In1 La2 Te1 (space group R-3m, #166) by HSE06 (remark: doubtful: it includes the strain energy of another functional's geometry) -> ΔE relative to Cmcm 90.30 meV per atom
C1 V1 (space group P63/mmc, #194), starting from the NiAs-type structure by WC (remark: doubtful: it includes the strain energy of another functional's geometry) -> ΔE relative to Cmcm -191.8 meV per atom